Within PBEsol, MnFeCo3PtNi2 (space group P2/m) is found to have a minimum first-shell distance around Fe of 2.499 Å and a longest center-to-vertex distance in the Fe coordination polyhedron of 2.542 Å.